r²SCAN run on NpEuO3 (Pnma) finished: nearest neighbours (Np–O) = 2.25 Å, nearest neighbours (Eu–O) = 2.43 Å
r2SCAN+rVV10 run on SiH2Cl6 (C2/c) finished: nearest neighbours (H–Cl) = 1.31 Å, nearest neighbours (Si–Cl) = 2.02 Å
r2SCAN+U+rVV10 run on Co2MgCsBr8 (P-1) finished: nearest neighbours (Co–Br) = 2.37 Å, nearest neighbours (Mg–Br) = 2.66 Å, nearest neighbours (Cs–Br) = 3.77 Å
r²SCAN run on Bi3CuHf2 (P-4m2) finished: nearest neighbours (Cu–Bi) = 2.85 Å, nearest neighbours (Hf–Bi) = 3.01 Å
r²SCAN run on YMg4Au5 (P4/mmm) finished: nearest neighbours (Mg–Au) = 2.84 Å, nearest neighbours (Y–Au) = 3.06 Å
r²SCAN run on NiCuGa4 (I4/mcm) finished: nearest neighbours (Ni–Cu) = 2.47 Å, nearest neighbours (Ni–Ga) = 2.50 Å
r²SCAN run on Ga6InMg2 (Immm) finished: nearest neighbours (Ga–Ga) = 2.52 Å, nearest neighbours (Mg–Ga) = 2.70 Å, nearest neighbours (In–Ga) = 3.01 Å
r²SCAN run on SrCaRh4 (F-43m) finished: nearest neighbours (Rh–Rh) = 2.68 Å, nearest neighbours (Ca–Rh) = 3.15 Å, nearest neighbours (Sr–Rh) = 3.15 Å
r²SCAN run on Pd2CaAsP (I4/mmm) finished: nearest neighbours (Pd–P) = 2.33 Å, nearest neighbours (Pd–As) = 2.57 Å, nearest neighbours (Ca–P) = 3.11 Å
r2SCAN+rVV10 run on In2CaAs (Amm2) finished: nearest neighbours (In–As) = 2.80 Å, nearest neighbours (Ca–As) = 2.99 Å
r2SCAN+rVV10 run on RbDyS2 (R-3m) finished: nearest neighbours (Dy–S) = 2.76 Å, nearest neighbours (Rb–S) = 3.30 Å
r²SCAN run on PrTl3 (Pm-3m) finished: nearest neighbours (Pr–Tl) = 3.41 Å
r2SCAN+U run on ReCoCa2O6 (P2_1/c) finished: nearest neighbours (Re–O) = 1.88 Å, nearest neighbours (Co–O) = 2.05 Å, nearest neighbours (Ca–O) = 2.31 Å
r²SCAN run on ZnAuAgCu (F-43m) finished: nearest neighbours (Ag–Zn) = 2.69 Å, nearest neighbours (Cu–Ag) = 2.69 Å, nearest neighbours (Cu–Au) = 2.69 Å
r2SCAN+rVV10 run on MnNaKS3 (Cmcm) finished: nearest neighbours (Mn–S) = 2.18 Å, nearest neighbours (Na–S) = 2.62 Å, nearest neighbours (K–S) = 3.23 Å
r²SCAN run on Ni3CrP4 (Pm) finished: nearest neighbours (Cr–P) = 2.23 Å, nearest neighbours (Ni–P) = 2.27 Å
r²SCAN run on Al3Ni2MgLa2 (Cm) finished: nearest neighbours (Ni–Al) = 2.42 Å, nearest neighbours (Mg–Ni) = 2.61 Å, nearest neighbours (La–Ni) = 2.80 Å
r²SCAN run on Ta8NiC4S8 (R-3m) finished: nearest neighbours (Ta–C) = 2.21 Å, nearest neighbours (Ni–S) = 2.41 Å, nearest neighbours (Ta–S) = 2.48 Å
r²SCAN run on Cr2AgTbO8 (I-4m2) finished: nearest neighbours (Cr–O) = 1.64 Å, nearest neighbours (Tb–O) = 2.32 Å, nearest neighbours (Ag–O) = 2.36 Å
r2SCAN+rVV10 run on CoLa2 (C2/m) finished: nearest neighbours (Co–Co) = 2.54 Å, nearest neighbours (La–Co) = 2.59 Å
r2SCAN+rVV10 run on LaCaTe2 (R-3m) finished: nearest neighbours (Ca–Te) = 3.15 Å, nearest neighbours (La–Te) = 3.25 Å
r²SCAN run on MnSc2Si (Amm2) finished: nearest neighbours (Mn–Si) = 2.51 Å, nearest neighbours (Sc–Si) = 2.82 Å, nearest neighbours (Sc–Mn) = 2.83 Å
r²SCAN run on benavidesite (MnPb4Sb6S14) finished: nearest neighbours (Mn–S) = 2.44 Å, nearest neighbours (Sb–S) = 2.45 Å, nearest neighbours (Pb–S) = 2.88 Å
r²SCAN run on Pt2NiCo (Cmmm) finished: nearest neighbours (Co–Pt) = 2.64 Å, nearest neighbours (Ni–Pt) = 2.64 Å